Calculated properties

Formula & Symmetry & System & Functional & Remark & Result \\
\hline
orthorhombic Ba2MgBiSb & No. 36 & Sb on the Bi site (Sb_Bi), in the growth limit that most favours this defect & r2SCAN+rVV10 with HSE06 band edges & Its formation energy is below zero at every Fermi level, so either the crystal takes up this defect in bulk, or a competing phase that would limit it isn't listed & defect formation energy of the 0 charge state for EF at the valence band edge -0.20 eV \\
orthorhombic Rb2Pd3Se4 & No. 70 & native Se interstitial (Se_i), in the growth limit that most favours this defect & r2SCAN+rVV10 with HSE06 band edges & further charges may be stable & defect formation energy of the 0 charge state for EF at the valence band edge 1.39 eV; defect formation energy of the -1 charge state for EF at the valence band edge 3.07 eV; defect formation energy of the -2 charge state for EF at the valence band edge 5.14 eV \\